[DFT-r2SCAN] BaHg2Sn2 (space group C2/m): conventional cell volume (20 atoms) = 599.8 Å³
[DFT (LDA)] zinc-blende ZnS: conventional cell volume = 148.5 Å³, number of formula units Z = 4
[r²SCAN+U] NiGaF6 (space group P312): conventional cell volume (Z = 1) = 85.92 Å³
[DFT-PBEsol] MgSnF6 (space group R-3): conventional cell volume (hexagonal axes, 24 atoms) = 336.8 Å³
[DFT-PBEsol] Co2Ni2Cu3 (space group C2/m): conventional cell volume (Z = 2) = 150.9 Å³
[r²SCAN+U] Li4MnIrO6 (space group C2): conventional cell volume (Z = 2) = 209.3 Å³
[DFT-PBEsol] RbCuAlF6 (space group P312): conventional cell volume (Z = 1) = 139.9 Å³, volume per atom = 15.55 Å³
[rVV10] C18H8Se4 (space group P2_1/c): conventional cell volume = 1506 Å³, number of atoms in the cell = 120
[DFT (LDA)] L12 HfIr3: conventional cell volume = 59.58 Å³, number of atoms in the cell = 4, volume per atom = 14.89 Å³
[PET-OMat-S (machine-learned potential)] WNbSi2 (space group Immm): conventional cell volume (Z = 2) = 122.3 Å³, volume per atom = 15.29 Å³
[DFT-r2SCAN] AgYTe2 (space group P3m1): conventional cell volume = 127.7 Å³, number of formula units Z = 1
[MACE-MPA-0 (machine-learned potential)] ordered Ga2.5In1.5N3As (space group P3m1): conventional cell volume = 261.6 Å³, number of atoms in the cell = 16, volume per atom = 16.35 Å³
[DFT-HSE06] Cs6BeGe8 (space group Fmm2): conventional cell volume = 6556 Å³, number of formula units Z = 12, volume per atom = 36.42 Å³
[DFT-r2SCAN] Ca2HgO2(O2) (space group R-3m): conventional cell volume (hexagonal axes) = 332.6 Å³, number of atoms in the cell = 21, volume per atom = 15.84 Å³
[N12] AgGaGe5 (space group P4/mmm): conventional cell volume = 131.7 Å³, number of formula units Z = 1
[revPBE] Li2In2GeSe6 (space group Cc): conventional cell volume = 1261 Å³, number of atoms in the cell = 44, volume per atom = 28.65 Å³